Simulation summary

Task: estimate the HSE result for K₃RbGe₂As₄ (Cm, No. 8).
Answer: unit-cell volume 639.2 Å³, number of formula units Z 2 and volume per atom 31.96 Å³

Task: estimate the SevenNet-l3i5 (machine-learned potential) result for A15 Nb₃Ga.
Answer: volume of the conventional unit cell (Z = 2) 140.5 Å³

Q: What does GGA-PBEsol give for CaRuFeGe₂ (I4̄m2, No. 119)?
A: The conventional cell volume is 169.3 Å³, the number of formula units Z is 2 and the volume per atom is 16.93 Å³.

Q: What does PET-OMat-S (machine-learned potential) give for chalcopyrite CuInS2 (I-42d)?
A: The unit cell volume (Z = 4) is 347.6 Å³.

Task: estimate the PET-OMat-S (machine-learned potential) result for BeCu₂SnSe₄ (Fmm2, No. 42).
Answer: volume of the conventional unit cell (32 atoms) 705.6 Å³

Q: What does r2SCAN+rVV10 give for CsGaSbBr₇ (Cm, No. 8)?
A: The unit cell volume (20 atoms) is 700.0 Å³.

Task: estimate the HSE result for RbScHgBr₆ (P312, No. 149).
Answer: unit cell volume 338.4 Å³ and number of formula units Z 1

Q: What does r²SCAN give for ZnSnSb2 (I-42d)?
A: The unit-cell volume is 504.6 Å³, the number of atoms in the cell is 16 and the volume per atom is 31.54 Å³.